Formula, Symmetry, Functional, Result
ZnInSn, P-1, DFT (r2SCAN), permittivity at 633 nm (ε1) -39; permittivity at 633 nm (ε2) 25
LaIn3Cl6, P21/c, r2SCAN+rVV10, field gradient Vzz (La) 3.94 ×10²¹ V/m²; field gradient's asymmetry (La) 0.93; quadrupole coupling size (La) 19.6 MHz; highest NQR line (La) 3.82 MHz
Na4Sr2SiP4, Cc, r2SCAN shifted to the HSE06 gap, calculated onset above band gap 0.21 eV; onset of direct absorption at 10 per μm 2.84 eV; direct absorption at 589 nm 3.2 per μm; efficiency of an ideal solar cell 0.5 μm thick by direct absorption 24.0 %
Y3CoAl3Sn2, P-62m, DFT (r2SCAN), "electrons per atom (filled shells, Y 4d) 2.2; band centre from the Fermi level (filled shells, Y 4d) -2.40 eV; electrons per atom (filled shells, Co 3d) 7.9; band centre from the Fermi level (filled shells, Co 3d) -1.74 eV; electrons per atom (filled shells, Al 3p) 2.2; band centre from the Fermi level (filled shells, Al 3p) -3.36 eV"
Ti2GeN, R-3m, DFT (r2SCAN), reflectance (450 nm) 49 %; reflectance (550 nm) 55 %; reflectance (633 nm) 52 %; reflectance (650 nm) 50 %
LaMgCo2Ge2, P4mm, DFT (r2SCAN), field gradient Vzz (La) -3.50 ×10²¹ V/m²; field gradient's asymmetry (La) 0.00; quadrupole coupling size (La) 17.4 MHz; highest NQR line (La) 3.74 MHz; field gradient Vzz (Mg) 0.05 ×10²¹ V/m²; field gradient's asymmetry (Mg) 0.00
Sr6Sb3O2, I4/mmm, r2SCAN+rVV10, shear modulus 20.7 GPa; Young's modulus 53.7 GPa; Poisson ratio 0.30; density 4.68 g/cm³; hydrostatic bulk modulus 44.8 GPa; universal anisotropy index 1.1
Ba4Bi2O, I4mm, r2SCAN+rVV10, bulk modulus 34 GPa